Within r2SCAN, thallium pyrovanadate (P-3m1, trigonal) is found to have a formation energy of -1.9 eV per atom.
Within PBEsol, BaEu<sub>3</sub>Zn<sub>2</sub> (P4mm, tetragonal) is found to have a formation energy of -0.2 eV per atom.